Simulation summary

Compound & System & Functional & Migration barrier for 3D percolation [eV] \\
\hline
3C-silicon carbide & Pd diffusing interstitially, +1 charge state, unpaired electrons: 1 & r²SCAN & 1.50 \\